Computed values

* Hf3Al4B2 (space group R32): HISS conventional cell volume (hexagonal axes) 405.8 Å³, number of formula units Z 3, volume per atom 15.03 Å³